Calculated properties

Task: estimate the Boltzmann equation in r2SCAN result for palladium silver sulfide (Pd6Ag2S) [Fm-3m] (remark: without scattering by electrons; metallic, and in good metals electrons carry most of the heat; the lattice part leaves out scattering by electrons, so may be too high).
Answer: ratio of κ_L in the most conductive direction to that in the least conductive at 300 K (Boltzmann transport, r²SCAN) 1.00, smallest eigenvalue of the κ_L tensor at 300 K (r2SCAN-BTE) 1.60 W/mK and average lattice thermal conductivity at 300 K from the Boltzmann transport equation with r2SCAN 1.60 W/mK

Q: What does Boltzmann equation in r2SCAN give for gallium aluminum phosphide (GaAl2P3) [Cc]?
A: The ratio of κ_L in the most conductive direction to that in the least conductive at 300 K (Boltzmann transport, r²SCAN) is 1.13, the smallest eigenvalue of the κ_L tensor at 300 K (r2SCAN-BTE) is 35.36 W/mK, the average phonon linewidth-to-frequency ratio at 300 K from the Boltzmann transport equation with r2SCAN is 0.40 %, the average lattice thermal conductivity at 300 K from the Boltzmann transport equation with r2SCAN is 37.82 W/mK and the r²SCAN κ_l,avg at T = 300 K and grain size d = 20 nm is 5.39 W/mK.

Task: estimate the Boltzmann equation in r2SCAN result for lithium palladium oxide (Li2PdO3) [C2/m].
Answer: ratio of κ_L in the most conductive direction to that in the least conductive at 300 K (Boltzmann transport, r²SCAN) 1.79, smallest eigenvalue of the κ_L tensor at 300 K (r2SCAN-BTE) 4.19 W/mK, average phonon linewidth-to-frequency ratio at 300 K from the Boltzmann transport equation with r2SCAN 3.67 %, average lattice thermal conductivity at 300 K from the Boltzmann transport equation with r2SCAN 6.09 W/mK and r²SCAN κ_l,avg at T = 300 K and grain size d = 20 nm 3.16 W/mK

Q: What does Boltzmann equation in r2SCAN give for sodium gadolinium sulfide (NaGd4S5) [Immm] (remark: without scattering by electrons or spins; metallic, and in good metals electrons carry most of the heat; the lattice part leaves out scattering by electrons, so may be too high)?
A: The ratio of κ_L in the most conductive direction to that in the least conductive at 300 K (Boltzmann transport, r²SCAN) is 2.46, the smallest eigenvalue of the κ_L tensor at 300 K (r2SCAN-BTE) is 8.73 W/mK and the average lattice thermal conductivity at 300 K (r2SCAN) is 15.95 W/mK.